Calculated properties

We ran r2SCAN meta-GGA on LuInI4 (P2/c, monoclinic) and found that its net moment is 0.00 μB/formula unit.
When TiRhCoTl (F-43m) is calculated with revTPSS (remark: another spin order may be lower), the total magnetic moment per formula unit is 1.07 μB.
We ran r2SCAN meta-GGA on ScNiSi3 (Cmmm) and found that its total magnetic moment per formula unit is 0.00 μB.
We ran r2SCAN meta-GGA on BaLaTiMoO6 (C2/m, monoclinic) and found that its total spin moment is 0.00 μB per formula unit.